Calculated properties

Calculations on MoWFe$_{2}$Ga$_{4}$Ge$_{4}$ (space group No. 121) with DFT-r2SCAN (remark: another spin order may be lower) yield a total magnetization per formula unit of 5.58 μB.

Calculations on Hf$_{4}$C$_{2}$O (space group No. 12) with DFT-r2SCAN yield a total magnetization per formula unit of 0.00 μB.

Calculations on Ag$_{2}$RhAu (space group No. 65) with MVS (remark: another spin order may be lower) yield a total magnetization per formula unit of 0.88 μB.

With r2SCAN+U+rVV10, we obtain for Mn$_{2}$Ge$_{3}$O$_{8}$ (space group No. 12) a total magnetization per formula unit of 0.00 μB.